First-principles data

Formula  Space group  System  Theory  Remark  Result
La$_{2}$BaO$_{4}$  Cmcm, no. 63  uniaxially strained by -0.75% along [100]  r2SCAN0  -  calculated smallest direct gap 5.103 eV
TaZr$_{2}$Co$_{2}$N$_{5}$  Cm, no. 8  -  r2SCAN+rVV10  -  largest atomic moment 1.88 μB; magnetisation 0.00 T; lead of parallel spins over the best other order -38 meV per magnetic atom
Y$_{4}$C$_{7}$  P2$_{1}$/c, no. 14  -  r2SCAN with spin–orbit coupling  The undoped crystal's own electrons and holes change the coefficient by 10 μV/K or more up to 10¹⁹ per cm³ at 300 K, up to 10²⁰ at 600 K and up to 10²⁰ at 900 K, and the second set's often at heavier doping and lower temperature too. Those values, of which some even have their sign reversed, hang on the gap, and on giving electrons and holes the same relaxation time. r2SCAN usually makes a gap too narrow. HSE06 gives these bands a gap of 0.33 eV  undoped conductivity over relaxation time (third, 300 K) 0.071 ×10¹⁸ per Ω m s; undoped conductivity over relaxation time (third, 600 K) 0.32 ×10¹⁸ per Ω m s; undoped conductivity over relaxation time (third, 900 K) 0.82 ×10¹⁸ per Ω m s
BiSnP$_{2}$  R$\bar{3}$m, no. 166  -  r²SCAN  -  electrons per atom (filled shells, Sn 5s) 1.5; band centre from the Fermi level (filled shells, Sn 5s) -6.98 eV; electrons per atom (filled shells, Sn 5p) 2.1; electrons per atom (filled shells, Bi 6s) 1.9; band centre from the Fermi level (filled shells, Bi 6s) -10.83 eV; electrons per atom (filled shells, Bi 6p) 2.6
CaZrBi  P4/nmm  -  r2SCAN+rVV10  -  absorption of a small sphere in water (400 to 700 nm) 12 μm²/μm³; absorption of a small sphere in water (700 to 1350 nm) 4.3 μm²/μm³
YTcRu  Ima2  spin-orbit: if heavy  isotropic Eliashberg theory in r2SCAN  -  superconducting temperature by isotropic Eliashberg theory 8.2 K
SnAu$_{4}$Cu  Pmmm, no. 47  -  r²SCAN  elastically unstable  elastic constant (C11) 123 GPa; elastic constant (C12) 116 GPa; elastic constant (C13) 114 GPa; elastic constant (C22) 111 GPa; elastic constant (C23) 112 GPa; elastic constant (C33) 127 GPa
CdCu$_{2}$GeTe$_{4}$  I$\bar{4}$, no. 82  -  PBEsol  -  volume 28.1 Å³ per atom